With DFT (PBEsol), we obtain for GaNaK2I4 (P2/m, #10) (remark: without LO-TO splitting) a highest zone-center phonon of 140 cm-1. Calculations on Mg2SnGeN4 (Pmn21) (-1.5% uniaxial strain along [100], other dimensions held) with DFT (PBEsol) (remark: without LO-TO splitting) yield a highest zone-center phonon of 723 cm-1. With r2SCAN meta-GGA, we obtain for BaTeS2O8 (C2/m, #12) (remark: has imaginary modes; without LO-TO splitting) a highest zone-center phonon of 1233 cm-1. Calculations on Al2Ga3N4P (Cm, #8) with PET-OMat-S (machine-learned potential) (remark: without LO-TO splitting) yield a highest zone-center phonon of 658 cm-1. Calculations on InBSb2 (P-4m2, #115) (uniaxial [100] strain of +1%) with r2SCAN meta-GGA (remark: without LO-TO splitting) yield a highest zone-center phonon of 497 cm-1. With MACE-MPA-0 (machine-learned potential), we obtain for Zr5Sb (Cmmm, #65) (remark: doubtful: it relaxed to a cell whose proportions differ from the given one's by over 8%; without LO-TO splitting) a highest zone-center phonon of 150 cm-1. With DFT (PBEsol), we obtain for Au2CdSiS3Se (Cm) (remark: without LO-TO splitting) a highest zone-center phonon of 482 cm-1. Calculations on SrAg2SnS4 (I222) with r2SCAN meta-GGA (remark: without LO-TO splitting) yield a highest zone-center phonon of 353 cm-1.